Task: estimate the GFN1-xTB (tight binding) result for SiGe [No. 187].
Answer: unit cell volume 184.1 Å³ and number of formula units Z 4

Q: What does r²SCAN give for spinel MnCr2S4 [Fd-3m]?
A: The volume of the conventional unit cell (Z = 8) is 1032 Å³.

Q: What does LDA give for CdSc2SnO6 [R3]?
A: The cell volume (hexagonal axes, Z = 3) is 359.6 Å³.

Q: What does r²SCAN give for Pd2B [P-3m1]?
A: The cell volume V is 38.37 Å³ and the number of formula units Z is 1.

Task: estimate the PET-OMAD-S (machine-learned potential) result for HfTiN [Cmmm].
Answer: volume of the conventional unit cell 162.5 Å³ and number of atoms in the cell 12

Q: What does r2SCAN+rVV10 give for La3Pd2NiSn3 [P-62m]?
A: The unit cell volume (9 atoms) is 207.6 Å³ and the volume per atom is 23.07 Å³.

Task: estimate the PBEsol result for scandium tantalate [No. 1].
Answer: cell volume V (Z = 4) 279.9 Å³ and volume per atom 11.66 Å³

Q: What does PBEsol give for ZrLa2SrO6 [No. 148]?
A: The unit cell volume (hexagonal axes, 30 atoms) is 474.4 Å³ and the volume per atom is 15.81 Å³.

Q: What does r2SCAN+rVV10 give for Zn2GaO6N [No. 8]?
A: The unit cell volume is 472.0 Å³ and the number of atoms in the cell is 40.

Task: estimate the PBE+D3(BJ) result for Pt2SSe3 [No. 1].
Answer: volume of the unit cell 114.9 Å³, number of atoms in the cell 6 and volume per atom 19.15 Å³

Q: What does HSE06 give for CuYSrS3 [No. 63]?
A: The volume of the conventional unit cell (24 atoms) is 524.2 Å³.

Q: What does vdW-DF3-opt2 give for Y3Sc3RhSi2 [P-62m]?
A: The unit cell volume is 198.1 Å³ and the number of atoms in the cell is 9.

Q: What does r2SCAN+D3(BJ) give for Bi9Cd4Sr9 [No. 55]?
A: The unit cell volume is 1511 Å³ and the number of formula units Z is 2.

Task: estimate the r²SCAN result for Y3Ge [P42/n].
Answer: volume of the conventional unit cell 887.7 Å³ and number of formula units Z 8

Task: estimate the PBEsol result for Ni4ThNd [No. 191].
Answer: cell volume V 106.3 Å³ and number of formula units Z 1

Q: What does SOGGA give for TiIr [Cmmm]?
A: The unit-cell volume (8 atoms) is 115.7 Å³.

Q: What does PET-OMAD-S (machine-learned potential) give for Ga2AsN [No. 8]?
A: The unit cell volume is 387.5 Å³, the number of formula units Z is 6 and the volume per atom is 16.14 Å³.

Task: estimate the PET-OMAD-S (machine-learned potential) result for AlCd3B8 [No. 191].
Answer: volume of the unit cell (Z = 1) 125.5 Å³

Task: estimate the CHGNet 0.3.0 (machine-learned potential) result for ZnMn [No. 221].
Answer: cell volume V 27.94 Å³ and number of atoms in the cell 2

Task: estimate the r2SCAN+rVV10 result for SnSiF [No. 2].
Answer: volume of the conventional unit cell (48 atoms) 988.3 Å³

Task: estimate the r²SCAN result for Be2MgPuH8 [No. 147].
Answer: conventional cell volume (Z = 1) 112.9 Å³

Task: estimate the PBEsol result for PdB [No. 62].
Answer: cell volume 81.44 Å³, number of formula units Z 4 and volume per atom 10.18 Å³

Task: estimate the vdW-DF-C09 result for alpha-tungsten hexachloride.
Answer: unit-cell volume (hexagonal axes, Z = 3) 491.7 Å³

Task: estimate the r2SCAN+U result for beta-manganese dioxide [No. 136].
Answer: unit cell volume 55.44 Å³ and number of formula units Z 2

Q: What does r2SCAN+D4 give for CdRbF2Br [No. 99]?
A: The unit cell volume (5 atoms) is 120.7 Å³.

Task: estimate the HSE06 result for Hf3AuCu2 [P4/mmm].
Answer: unit cell volume 107.1 Å³ and number of atoms in the cell 6

Q: What does r²SCAN give for Sb3Te2 [R-3m]?
A: The unit cell volume (hexagonal axes, 15 atoms) is 485.7 Å³.

Task: estimate the PBE result for lutetium tantalate [No. 115].
Answer: volume of the unit cell 68.13 Å³ and number of formula units Z 1

Task: estimate the r²SCAN result for Al3Ti4 [No. 191].
Answer: cell volume 113.1 Å³ and number of atoms in the cell 7

Q: What does r2SCAN+rVV10 give for MoTaS4 [No. 187]?
A: The unit cell volume is 113.0 Å³ and the number of atoms in the cell is 6.

Task: estimate the r²SCAN result for Ag3PS3 [No. 14].
Answer: volume of the unit cell 592.2 Å³ and number of atoms in the cell 28

Q: What does r²SCAN give for CaB2 [P6/mmm]?
A: The cell volume V is 36.54 Å³, the number of formula units Z is 1 and the volume per atom is 12.18 Å³.